Computed values

Compound & Symmetry & Theory & Reflectance dip wavelength [nm] & Reflectivity at the dip [%] \\
\hline
Ba$_{5}$In$_{5}$Sn & P-6m2 & DFT (r2SCAN) & 480 & 49 \\
Y5AsSe5 & C2/m & r2SCAN+rVV10 & 670 & 6 \\
TiTaRh6 & P4/mmm & DFT (r2SCAN) & 740 & 57 \\
Zr3BiTe & P21/m & r2SCAN+rVV10 & 410 & 40 \\
Ti$_{3}$NbGa$_{2}$N$_{2}$ & P3m1 & DFT (r2SCAN) & 720 & 50 \\
Ni$_{2}$NbSb & P6$_{3}$/mmc & DFT (r2SCAN) & 510 & 51 \\
Mo$_{2}$CoNi & Pmmm & DFT (r2SCAN) & 490 & 61 \\
Sc$_{4}$Ru$_{3}$Ga & R-3m & DFT (r2SCAN) & 430 & 39 \\
LaYMg & I4mm & DFT (r2SCAN) & 690 & 58 \\
CsCl-type VMn & - & DFT (r2SCAN) & 520 & 46 \\
TiAl2Ge & I4/mmm & DFT (r2SCAN) & 560 & 56 \\
Ba3Mg & P4/mmm & DFT (r2SCAN) & 460 & 44 \\
BaZrIr & P4/nmm & DFT (r2SCAN) & 630 & 35 \\
TaBSe & R-3m & r2SCAN+rVV10 & 520 & 35 \\
C15 NbBe$_{2}$ & - & DFT (r2SCAN) & 600 & 50 \\
Pt$_{5}$SnP & P4/mmm & DFT (r2SCAN) & 630 & 50 \\
Y$_{5}$Ru$_{4}$Rh & P4/mmm & DFT (r2SCAN) & 440 & 35 \\
Fe6GaAl & P4/mmm & DFT (r2SCAN) & 460 & 55 \\
La$_{4}$Mg$_{3}$Pd & P4/mmm & DFT (r2SCAN) & 520 & 51 \\
Sr$_{3}$Ir$_{2}$Ga$_{4}$ & C2/m & DFT (r2SCAN) & 700 & 49 \\
Sr$_{2}$LaMg$_{2}$In$_{2}$ & R-3m & DFT (r2SCAN) & 500 & 49 \\
YPd$_{3}$Ga$_{2}$ & P6/mmm & DFT (r2SCAN) & 430 & 38 \\
Sc$_{3}$Zn$_{8}$ & Immm & DFT (r2SCAN) & 500 & 44 \\
Ba2Pd2Bi3 & Cmcm & r2SCAN+rVV10 & 440 & 40 \\